DFT results

## Hf₂N₂Ti (C2/m, monoclinic)
r²SCAN results
cell volume: 260.4 Å³
number of formula units Z: 4

## S₁₇Se₆Zn₂₄ (Pm, monoclinic)
r²SCAN results
unit-cell volume: 952.7 Å³
number of formula units Z: 1

## CNb₃Pb (Cmcm, orthorhombic)
PBEsol results
volume of the unit cell (20 atoms): 331.1 Å³
volume per atom: 16.55 Å³

## zinc-blende AsIn
LAK results
cell volume V: 240.3 Å³
number of formula units Z: 4

## PbS₂Zn (P3m1, trigonal)
LDA results
unit cell volume (8 atoms): 175.1 Å³

## β-Cl₃CrRb
HSE06 results
remark: not the ground state
cell volume V: 568.3 Å³
number of formula units Z: 4

## Co₂IrPt (I4̄m2, tetragonal)
SevenNet-l3i5 (machine-learned potential) results
volume of the unit cell (Z = 2): 104.3 Å³

## Hf₂MoSi₂ (P4/mbm, tetragonal)
r²SCAN results
unit-cell volume: 165.7 Å³
number of atoms in the cell: 10

## Li₃MnNiO₅ (P2/c, monoclinic)
r2SCAN+U results
volume of the unit cell: 331.6 Å³
number of atoms in the cell: 40

## CHfNb (P4/nmm, tetragonal)
r²SCAN results
unit cell volume: 89.16 Å³
number of atoms in the cell: 6

## cubic Br₃CsPb (Pm3̄m, cubic)
CHGNet 0.3.0+D3(BJ) (machine-learned potential) results
unit cell volume (Z = 1): 211.0 Å³

## CoInIrS₄ (Cm, monoclinic)
r2SCAN+rVV10 results
conventional cell volume: 519.4 Å³
number of formula units Z: 4

## C₂HfZr (R3̄m, rhombohedral)
PET-OMAD-S (machine-learned potential) results
unit-cell volume (hexagonal axes): 149.9 Å³
number of atoms in the cell: 12
volume per atom: 12.49 Å³

## InRbSiTe₄ (P2₁/m, monoclinic)
r2SCAN+rVV10 results
cell volume: 516.5 Å³
number of atoms in the cell: 14
volume per atom: 36.89 Å³

## Bi₂CaO₄ (C2/m, monoclinic)
r2SCAN+rVV10 results
conventional cell volume: 468.4 Å³
number of formula units Z: 4

## AsCo₃ (Cmcm, orthorhombic)
r²SCAN results
cell volume: 192.5 Å³
number of atoms in the cell: 16

## Cu₃Ru (R3̄m, rhombohedral)
PBE results
volume of the unit cell (hexagonal axes, Z = 3): 150.6 Å³

## BaInIrZn (R3m, rhombohedral)
r²SCAN results
volume of the unit cell (hexagonal axes): 313.9 Å³
number of formula units Z: 3

## Fe₃Ni₂ (P4/mmm, tetragonal)
PBEsol results
conventional cell volume: 108.1 Å³
number of atoms in the cell: 10

## CrRb₃Te₄ (I4̄3m, cubic)
PBEsol results
unit cell volume: 631.0 Å³
number of formula units Z: 2

## AgAl₃Cu₂ (P2/m, monoclinic)
PBEsol results
unit-cell volume: 85.30 Å³
number of atoms in the cell: 6

## Ga₂Hf (P6/mmm, hexagonal)
SevenNet-0 (machine-learned potential) results
remark: doubtful: it relaxed to a cell whose proportions differ from the given one's by over 8%
cell volume V (Z = 1): 53.04 Å³
volume per atom: 17.68 Å³

## AlBiCo₂Ta₂ (I4̄2d, tetragonal)
PBEsol results
conventional cell volume (Z = 4): 403.1 Å³

## CuPd₃ (P6₃/mmc, hexagonal)
LDA results
conventional cell volume: 107.8 Å³
number of atoms in the cell: 8

## MgNpO₆Ru (Pmmn, orthorhombic)
r²SCAN results
unit cell volume: 842.4 Å³
number of atoms in the cell: 72

## Nb₂S₂Se₈Sn₃ (P3m1, trigonal)
rev-vdW-DF2 results
unit cell volume: 358.0 Å³
number of formula units Z: 1

## AgAu₂Ba₃Mg₆Pt₃ (Fmm2, orthorhombic)
MACE-MPA-0 (machine-learned potential) results
cell volume V: 1485 Å³
number of formula units Z: 4

## Pd5Ni7 (Cmmm)
r²SCAN results
cell volume V: 303.4 Å³
number of formula units Z: 2
volume per atom: 12.64 Å³

## defect chalcopyrite Ga₂Se₄Zn
PET-OMAD-S (machine-learned potential) results
unit cell volume (14 atoms): 329.1 Å³
volume per atom: 23.51 Å³

## CaCo4O5 (C2/c)
r2SCAN+U results
unit-cell volume (Z = 4): 518.8 Å³
volume per atom: 12.97 Å³

## MnSn₂ (I4/mcm, tetragonal)
revPBE+D3 results
volume of the conventional unit cell (12 atoms): 226.1 Å³

## Sr3P4 (Fdd2)
PBEsol results
cell volume V (Z = 8): 1408 Å³